We ran r2SCAN+rVV10 on F-43m ZnSe(110) on Pm-3m SrTiO3(110) and found that its work of separation is 1.04 J/m², its shortest distance across is 2.01 Å and its interface dipole is 1.57 eV.
We ran r2SCAN+rVV10 on trigonal CaMg2N2 (10-11) on top of tetragonal K2PdCl4 (001) and found that its work of separation is 0.43 J/m², its shortest distance across is 2.56 Å and its interface dipole is 0.91 eV.
When cubic NiAl (110) on top of monoclinic Al2O3 (100) is calculated with r2SCAN+rVV10 (remark: this method failed a lab check: work of separation), the work of separation is 0.515 J/m².
When hexagonal InN (11-20) on top of cubic KCl (110) is calculated with r2SCAN+rVV10, the work of separation is 0.575 J/m², the shortest distance across is 2.67 Å and the interface dipole is 1.42 eV.
When the Rh (001)–CaTiO3 (001) interface is calculated with r2SCAN+rVV10 (remark: this method failed a lab check: a work of adhesion's change between two substrates), the work of separation is 1.59 J/m², the work of adhesion (at most twice the metal's surface energy) is 1.59 J/m² and the contact angle is 119 degrees.
We ran r2SCAN+rVV10 on cubic Ca3BiN (110) on top of cubic SrTiO3 (110) and found that its work of separation is 0.868 J/m² and its shortest distance across is 2.28 Å.
When orthorhombic MoO3 (100) on top of monoclinic HfS3 (001) is calculated with r2SCAN+rVV10, the work of separation is 0.24 J/m², the shortest distance across is 3.16 Å and the interface dipole is 0.50 eV.
When CsCl-type ThTe (100) on top of orthorhombic Zn2SnO4 (001) [spinel (100)] is calculated with r2SCAN+rVV10 (remark: this method failed a lab check: work of separation), the work of separation is 3.53 J/m².
When perovskite GdScO3 (001) on top of cubic MgAl2O4 (110) is calculated with r2SCAN+rVV10, the work of separation is 2.70 J/m², the shortest distance across is 1.77 Å and the interface dipole is -0.83 eV.
When Al(111) on SiC(11−20) (4H structure) is calculated with r2SCAN+rVV10 (remark: this method failed its lab check), the work of separation is 2.55 J/m², the work of adhesion (at most twice the metal's surface energy) is 2.06 J/m² and the contact angle is 0 degrees. In experiments on Al on SiC, the work of adhesion is 1.45 J/m² (1373 K, liquid metal).
When Fm-3m YN(100) on Pm-3m PbTiO3(100) is calculated with r2SCAN+rVV10, the work of separation is 1.47 J/m², the shortest distance across is 1.94 Å and the interface dipole is -1.27 eV.
We ran r2SCAN+rVV10 on tetragonal Mo3B2 (100) on top of trigonal BaZnO2 (01-12) (remark: this method failed a lab check: work of separation) and found that its work of separation is 2.63 J/m².